DFT results

Ba2GaZrSe5 (Cmc21) | r2SCAN+rVV10 | V_zz at the Ga nucleus: 6.77 ×10²¹ V/m² | Ga-site field-gradient asymmetry parameter: 0.93 | absolute value of the nuclear quadrupole coupling constant of gallium: 28.0 MHz | max. NQR freq. (Ga): 15.9 MHz | V_zz at the Zr nucleus: -1.57 ×10²¹ V/m² | Zr-site field-gradient asymmetry parameter: 0.23
La2NiGa10 (I4/mmm, tetragonal) | r²SCAN | V_zz at the La nucleus: 3.73 ×10²¹ V/m² | La-site field-gradient asymmetry parameter: 0.00 | absolute value of the nuclear quadrupole coupling constant of lanthanum: 18.6 MHz | max. NQR freq. (La): 3.98 MHz | V_zz at the Ni nucleus: -1.56 ×10²¹ V/m² | Ni-site field-gradient asymmetry parameter: 0.00
rubidium hexachloroantimonate(V) (C2/c, monoclinic) | r2SCAN+rVV10 | V_zz at the Rb nucleus: -0.70 ×10²¹ V/m² | Rb-site field-gradient asymmetry parameter: 0.31 | absolute value of the nuclear quadrupole coupling constant of rubidium: 2.26 MHz | max. NQR freq. (Rb): 1.15 MHz | V_zz at the Sb nucleus: 1.30 ×10²¹ V/m² | Sb-site field-gradient asymmetry parameter: 0.75
Ti3Mn3SiAs2 (P-62m) | r²SCAN | V_zz at the Ti nucleus: -3.28 ×10²¹ V/m² | Ti-site field-gradient asymmetry parameter: 0.37 | absolute value of the nuclear quadrupole coupling constant of titanium: 19.6 MHz | max. NQR freq. (Ti): 4.14 MHz | V_zz at the Mn nucleus: 0.94 ×10²¹ V/m² | Mn-site field-gradient asymmetry parameter: 0.30
YPdZn (P-62m) | r²SCAN | V_zz at the Y nucleus: -0.69 ×10²¹ V/m² | Y-site field-gradient asymmetry parameter: 0.64 | V_zz at the Zn nucleus: 1.19 ×10²¹ V/m² | Zn-site field-gradient asymmetry parameter: 0.70 | absolute value of the nuclear quadrupole coupling constant of zinc: 3.50 MHz | max. NQR freq. (Zn): 0.973 MHz
Ta2Ga5 (P4/mbm, tetragonal) | r²SCAN | V_zz at the Ta nucleus: -27.4 ×10²¹ V/m² | Ta-site field-gradient asymmetry parameter: 0.41 | absolute value of the nuclear quadrupole coupling constant of tantalum: 2097 MHz | max. NQR freq. (Ta): 442 MHz
Ca3NiGa3Si2 (P-62m, hexagonal) | r²SCAN | V_zz at the Si nucleus: -6.44 ×10²¹ V/m² | Si-site field-gradient asymmetry parameter: 0.00
Ca2MgPd3Ga4 (P-4m2) | r²SCAN | V_zz at the Ca nucleus: 1.75 ×10²¹ V/m² | Ca-site field-gradient asymmetry parameter: 0.26 | absolute value of the nuclear quadrupole coupling constant of calcium: 1.72 MHz | max. NQR freq. (Ca): 0.367 MHz | V_zz at the Mg nucleus: 0.02 ×10²¹ V/m²